* orthorhombic NiCu₂ (Pnma): r2SCAN meta-GGA Vzz(Ni) 0.30 ×10²¹ V/m², Ni-site field-gradient asymmetry parameter 0.64, magnitude of the Ni quadrupole coupling constant 1.16 MHz, highest Ni NQR frequency 0.616 MHz
* monoclinic Tl₂NiSnO₆ (C2): r2SCAN+U formation energy per atom -1.22 eV per atom
* C15H15FN2O3 (P-1): r2SCAN+rVV10 energy offset between the first and second valence bands 0.01 eV
* Cr4ZnGeN2 (P-6m2): r2SCAN meta-GGA ⟨q_Bader⟩(Cr) 1.07 e, ⟨q_Bader⟩(Zn) -0.40 e, ⟨q_Bader⟩(Ge) -0.68 e, ⟨q_Bader⟩(N) -1.59 e
* monoclinic Ca₂PtAlO₆ (P2₁/c): r2SCAN meta-GGA density of states at the Fermi level with spin-orbit coupling 0.41 per eV per atom, cohesive energy with SOC 5.38 eV per atom
* F-43m AlSb(110) on R-3m Sr2NBr(10-14): r2SCAN+rVV10 W_sep 0.693 J m⁻², minimum distance across the interface d_min 1.82 Å, interfacial dipole energy 1.67 eV
* MnCoAl12 (Amm2), neutral Al vacancy (next to 10 Al and 1 Co), 28-atom cell: r2SCAN-L mean density of states in a window of roughly ±0.4 eV centred on EF 0.315 states/eV per atom
* tetragonal Rh₃PdAl₄ (P4/mmm): r2SCAN meta-GGA bulk modulus B0 201 GPa
* hexagonal Ti₃AlC₂(0001)/tetragonal TiSb₂(112): r2SCAN+rVV10 W_sep 3.34 J m⁻², minimum distance across the interface d_min 2.72 Å, Φ(Ti₃AlC₂) − Φ(TiSb₂) 0.09 eV
* orthorhombic perovskite praseodymium indate: r2SCAN meta-GGA volume 13.8 Å^3/atom
* cubic BaSrMgAl (F-43m): r2SCAN meta-GGA plasma frequency ωp 3.67 eV, r.m.s. Fermi speed 4.33 ×10⁵ m/s, resistivity–mean free path product (ρλ) 17.6 ×10⁻¹⁶ Ω m²
* rhombohedral Sn₂Hg₂ZnS₅ (R3m): DFT (PBEsol) lowest Γ-point phonon frequency excluding acoustic modes (imaginary reported as negative) -29.47 cm-1
* hexagonal YbPtP (P-6m2): r2SCAN meta-GGA Yb 5d projected DOS at the Fermi level (states/eV per Yb atom) 0.25, Yb 4f projected DOS at the Fermi level (states/eV per Yb atom) 3.11, Pt 5d projected DOS at the Fermi level (states/eV per Pt atom) 0.24, P 3p projected DOS at the Fermi level (states/eV per P atom) 0.29
* full-Heusler TiRu₂Ge: DFT (PBEsol) lowest Γ-point phonon frequency excluding acoustic modes (imaginary reported as negative) 209.5 cm-1
* monoclinic CdPtGeO₅ (C2/c), In substituting for Cd: DD-RSH-CAM (remark: further charges may be stable) E(-1/+1) - E_VBM 2.38 eV, E_CBM - E(-1/+1) 1.03 eV
* tetragonal RuZn₂ (I4₁/amd): r2SCAN meta-GGA Im ε_inter at ħω = 0.5 eV 44, Im ε_inter at ħω = 0.75 eV 33, Im ε_inter at ħω = 1 eV 22, Im ε_inter at ħω = 1.25 eV 20, Im ε_inter at ħω = 1.5 eV 21, Im ε_inter at ħω = 2 eV 16